First-principles data

tetragonal Ta4N5 in I4/m was studied in r²SCAN, where its compliances at 0 K (S11 + S12) equals 1.52 1/TPa, its compliances at 0 K (S13) equals -0.30 1/TPa and its compliances at 0 K (S33) equals 1.48 1/TPa.
CaCu5-type Ni5Y was studied in r²SCAN, where its compliances at 0 K (S11 + S12) equals 3.29 1/TPa, its compliances at 0 K (S13) equals -1.03 1/TPa and its compliances at 0 K (S33) equals 3.83 1/TPa.
Within r²SCAN, rhombohedral Zr7Ba2O16 in R-3 is found to have a compliances at 0 K (S11 + S12) of 3.12 1/TPa, a compliances at 0 K (S13) of -1.14 1/TPa and a compliances at 0 K (S33) of 3.81 1/TPa.
Within r²SCAN, chalcopyrite AlCuSe2 is found to have a compliances at 0 K (S11 + S12) of 12.1 1/TPa, a compliances at 0 K (S13) of -7.22 1/TPa and a compliances at 0 K (S33) of 18.8 1/TPa.
Within r²SCAN, löllingite (FeAs2) is found to have a compliances at 0 K (S11) of 3.47 1/TPa, a compliances at 0 K (S22) of 2.88 1/TPa, a compliances at 0 K (S33) of 4.38 1/TPa, a compliances at 0 K (S12) of -0.53 1/TPa, a compliances at 0 K (S13) of -1.25 1/TPa and a compliances at 0 K (S23) of -0.16 1/TPa.
hexagonal V3Sr5O13 in P6_3/m was studied in r²SCAN, where its compliances at 0 K (S11 + S12) equals 8.55 1/TPa, its compliances at 0 K (S13) equals -2.98 1/TPa and its compliances at 0 K (S33) equals 8.89 1/TPa.
Within r²SCAN, α-ZrSi is found to have a compliances at 0 K (S11) of 5.48 1/TPa, a compliances at 0 K (S22) of 5.16 1/TPa, a compliances at 0 K (S33) of 3.69 1/TPa, a compliances at 0 K (S12) of -2.12 1/TPa, a compliances at 0 K (S13) of -0.89 1/TPa and a compliances at 0 K (S23) of -0.73 1/TPa.
orthorhombic RuB2 was studied in r²SCAN, where its compliances at 0 K (S11) equals 2.62 1/TPa, its compliances at 0 K (S22) equals 2.26 1/TPa, its compliances at 0 K (S33) equals 1.54 1/TPa, its compliances at 0 K (S12) equals -0.83 1/TPa, its compliances at 0 K (S13) equals -0.31 1/TPa and its compliances at 0 K (S23) equals -0.31 1/TPa.